{"compound": "K2TbYSe4", "space_group": "P2/m", "method": "r2SCAN+rVV10", "electron density of states mass [m_e]": 1.3, "effective density of conduction states at 300 K [per cm³]": 3.8e+19, "distance to the next conduction band [eV]": 0.00, "hole mass [m_e]": 0.71, "hole density of states mass [m_e]": 1.3, "effective density of valence states at 300 K [per cm³]": 3.9e+19}
{"compound": "Sr2Au3Al4Sn", "space_group": "P-4m2, #115", "method": "r2SCAN", "permittivity at 633 nm (ε1)": -7.4, "permittivity at 633 nm (ε2)": 17}
{"compound": "Ti2NiRh5", "space_group": "Pbam", "method": "r2SCAN", "states at the Fermi level per eV per atom of its element (Ti 3d)": 0.54, "states at the Fermi level per eV per atom of its element (Ni 3d)": 0.70, "states at the Fermi level per eV per atom of its element (Rh 4d)": 0.57}
{"compound": "SrCuSbOSe2", "space_group": "P2_1/m, #11", "method": "r2SCAN with spin–orbit coupling", "remark": "The undoped crystal's own electrons and holes change the coefficient by 10 μV/K or more up to 10¹⁸ per cm³ at 900 K, and the second set's often at heavier doping and lower temperature too. Those values hang on the gap, and on giving electrons and holes the same relaxation time. r2SCAN usually makes a gap too narrow. HSE06 gives these bands a gap of 1.78 eV", "undoped Seebeck coefficient with scattering by density of states (600 K) [μV/K]": -1025, "undoped Seebeck coefficient with scattering by density of states (900 K) [μV/K]": -690}